DFT results

Compound & Symmetry & Functional & Result \\
\hline
ZrZn3 & Pmmn, orthorhombic & r2SCAN & occupation n_4d per Zr atom 3.7; Zr 4d-band center vs. E_F (occupied states) -1.59 eV; occupation n_3d per Zn atom 9.9; Zn 3d-band center vs. E_F (occupied states) -7.36 eV \\
Zr12Co5Bi & Immm, orthorhombic & r2SCAN & occupation n_6p per Bi atom 3.7; Bi 6p-band center vs. E_F (occupied states) -3.69 eV \\
Ba2ScPd4Sb3 & P-4m2, tetragonal & r2SCAN & occupation n_5s per Sb atom 1.6; Sb 5s-band center vs. E_F (occupied states) -9.75 eV; occupation n_5p per Sb atom 3.9; Sb 5p-band center vs. E_F (occupied states) -3.07 eV \\
Sc4Zn3In & R-3m & r2SCAN & occupation n_3d per Sc atom 2.1; Sc 3d-band center vs. E_F (occupied states) -1.59 eV; occupation n_3d per Zn atom 9.9; Zn 3d-band center vs. E_F (occupied states) -7.28 eV; occupation n_5s per In atom 1.3; In 5s-band center vs. E_F (occupied states) -6.12 eV \\
RbFe(SeO3)(SeO4) & R-3m, rhombohedral & r2SCAN+U & occupation n_2p per O atom 4.9; occupied O 2p band center relative to the valence band maximum -2.35 eV \\
HfTi8 & I4/mmm, tetragonal & r2SCAN & occupation n_5d per Hf atom 3.4; Hf 5d-band center vs. E_F (occupied states) -1.51 eV; occupation n_3d per Ti atom 2.9; Ti 3d-band center vs. E_F (occupied states) -1.19 eV \\
Sr2CaSn8 & C2/m, monoclinic & r2SCAN & occupation n_5s per Sn atom 1.6; Sn 5s-band center vs. E_F (occupied states) -6.94 eV; occupation n_5p per Sn atom 2.8; Sn 5p-band center vs. E_F (occupied states) -2.51 eV \\
La2GaSi2 & C2/m & r2SCAN & occupation n_4p per Ga atom 2.2; Ga 4p-band center vs. E_F (occupied states) -3.25 eV; occupation n_3p per Si atom 2.8; Si 3p-band center vs. E_F (occupied states) -2.60 eV \\